Simulation summary

With optPBE-vdW, we obtain for Hf4Zr4CN (C2/m) a DOS near E_F (about ±0.2 eV) of 0.805 states/eV per atom.
Calculations on TaCo4Al5 (P4/mmm) (+1% biaxial strain in the (001) plane, other dimensions held) with vdW-DF2 yield a DOS near E_F (about ±0.2 eV) of 0.583 states/eV per atom, an elastic strain energy of 3.020 meV/atom and a direction-averaged in-plane stress σ_ip (positive for tension) of 3.479 GPa.
With HSE, we obtain for LiPt4PdSb (P4/mmm, tetragonal) a DOS near E_F (about ±0.2 eV) of 0.374 states/eV per atom.
With r²SCAN, we obtain for Nb3CrC4 (Pm-3m, cubic) (-1% biaxial strain in the (001) plane) a DOS near E_F (about ±0.2 eV) of 0.303 states/eV per atom, a spin polarisation near the Fermi level of 2.49 %, a largest local spin magnetic moment μ_spin of 2.304 μB, an elastic strain energy of 5.043 meV/atom and a direction-averaged in-plane stress σ_ip (positive for tension) of -7.663 GPa.